Computed values

## triclinic Ca$_{3}$Mn$_{2}$Ir$_{2}$O$_{12}$ (P1)
HSE06 results
computed VBM–CBM gap: 0.00 eV

## cubic Rb$_{2}$LiAlH$_{6}$ (Fm-3m)
HSE12 results
computed direct gap E$_{g}$,dir: 4.141 eV
direction-averaged hole mass m$_{h}$ (harmonic mean): 0.649 m_0

## BaCaMg2Si2 (P-3m1), at 300 K
r2SCAN results
remark: metallic, and in good metals electrons carry most of the heat; the lattice part leaves out scattering by electrons, so may be too high
lattice thermal conductivity: 1.8 W/mK
monoisotopic lattice thermal conductivity: 1.8 W/mK
κ$_{L}$ at 100 nm grain size: 1.4 W/mK
phonon thermal diffusivity: 1.2 mm²/s
volumetric heat capacity at constant volume: 1.47 MJ/(m³ K)
anharmonic phonon line width in % of frequency (heat-capacity-weighted average): 5.0

## trigonal Bi$_{2}$In$_{4}$S$_{9}$ (P-3c1)
r2SCAN results
mean linear expansion coefficient α at 100 K: 6.2 ppm/K
mean linear expansion coefficient α at 200 K: 9.2 ppm/K
mean linear expansion coefficient α at 300 K: 10.1 ppm/K
mean linear expansion coefficient α at 400 K: 10.5 ppm/K
mean linear expansion coefficient α at 500 K: 10.6 ppm/K
mean linear expansion coefficient α at 700 K: 10.8 ppm/K

## fcc Pd, +1.6% biaxial (110) strain at constant perpendicular cell length
LAK results
computed VBM–CBM gap: 0.00 eV
observed: unstrained Pd (Fm-3m): band gap 0 eV (a metal, no gap)

## tetragonal MnFe$_{2}$F$_{6}$ (P4$_{2}$/mnm)
HSE06 results
computed smallest direct gap: 3.61 eV

## hexagonal V$_{2}$CuAl$_{3}$ (P6$_{3}$/mmc)
r2SCAN results
E$_{form}$: -0.32 eV atom⁻¹

## tetragonal RhNi$_{2}$Zn$_{3}$ (P4/mmm)
r2SCAN results
computed VBM–CBM gap: 0.00 eV

## tetragonal Sc$_{2}$Pt$_{3}$AuSi$_{4}$ (P-4m2)
r2SCAN results
remark: metallic, and in good metals electrons carry most of the heat
B/G: 5.05
compressional wave velocity: 4.59 km/s
transverse sound velocity: 1.82 km/s
mean sound velocity v$_{m}$: 2.06 km/s
T$_{D}$: 240 K
theoretical minimum κ$_{L}$: 0.70 W/mK

## monoclinic CrPaTe$_{4}$ (C2/m)
HSE06 results
computed smallest direct gap: 1.36 eV

## NZP-type BaTi$_{4}$(PO$_{4}$)$_{6}$, conduction-band electrons
HSE06 + SOC results
remark: The electrons are so heavy that they may hop rather than move in bands, which the calculation assumes
Seebeck coefficient α for a doping density of 1e+18/cm³ at 300 K: -772 μV K⁻¹
Seebeck coefficient α for a doping density of 1e+19/cm³ at 300 K: -573 μV K⁻¹
Seebeck coefficient α for a doping density of 1e+20/cm³ at 300 K: -375 μV K⁻¹
Seebeck coefficient α for a doping density of 1e+21/cm³ at 300 K: -181 μV K⁻¹

## cubic Rb$_{2}$PrPuO$_{6}$ (Fm-3m)
HSE06 results
remark: 4f levels left out
computed smallest direct gap: 3.28 eV

## Sc3RuB7 (Cmcm)
r2SCAN results
3d orbital population per Sc atom (occupied states): 1.8
E$_{F}$-referenced center of mass of the occupied Sc 3d partial DOS: -2.94 eV
4d orbital population per Ru atom (occupied states): 7.0
E$_{F}$-referenced center of mass of the occupied Ru 4d partial DOS: -3.91 eV
2p orbital population per B atom (occupied states): 2.6
E$_{F}$-referenced center of mass of the occupied B 2p partial DOS: -4.48 eV

## trigonal BiZrTaO$_{6}$ (P-31c)
r2SCAN results
E$_{form}$: -2.79 eV atom⁻¹

## monoclinic SrSb$_{2}$S$_{4}$ (Cc)
HSE06 results
computed VBM–CBM gap: 2.29 eV

## tetragonal VGaFe$_{2}$ (P4/mmm)
PBEsol results
remark: without LO-TO splitting
maximum zone-center phonon frequency (no LO-TO splitting): 332 cm⁻¹

## L12 Mn$_{3}$Ge (Pm-3m), dilute Y impurity
r2SCAN results
remark: it replaces Mn; with a chemical potential of -0.05 eV for the replaced atom
enthalpy of dissolution of the solute from its elemental form: 0.92 eV

## Rb2CoNp3O12 (R-3m)
r2SCAN results
total m$_{s}$ (with SOC): 1.89 μB per formula unit

## tetragonal CaMgAu$_{2}$ (P4/mmm)
vdW-DF results
density of states within about 0.2 eV of the Fermi energy: 0.413 states/eV per atom
⟨v$_{F}$⟩: 8.165 10⁵ m/s

## orthorhombic LuGeBi (Cmcm)
HSE06 results
computed VBM–CBM gap: 0.00 eV

## wurtzite-stannite Ag$_{2}$ZnSiS$_{4}$, substitutional ytterbium on the silver site, in the growth environment that most promotes this defect
r2SCAN with HSE06 band edges results
remark: further charges may be stable
defect formation enthalpy with the Fermi energy at midgap: 1.55 eV

## perovskite NaMgH$_{3}$, temp. 300 K
r2SCAN results
median heat-carrier MFP: 46 nm
median heat-carrier speed: 4.0 km/s
median phonon lifetime (heat-carrying modes): 8.7 ps

## tetragonal Zr$_{3}$Pd$_{4}$Sb$_{4}$ (I-42m)
r2SCAN results
NLO coefficient d$_{powder}$: 95.7 pm/V
d$_{max}$ for E(2ω) ∥ E(ω): 131 pm/V
Miller's delta: 0.023 pm/V

## tetragonal In$_{4}$P$_{3}$Bi (I-42m)
GFN1-xTB (tight binding) results
G$_{H}$: 21.05 GPa
polycrystalline Young's modulus (Hill): 56.30 GPa
C$_{11}$: 77.08 GPa
C$_{12}$: 48.32 GPa
C$_{13}$: 47.82 GPa
C$_{33}$: 77.44 GPa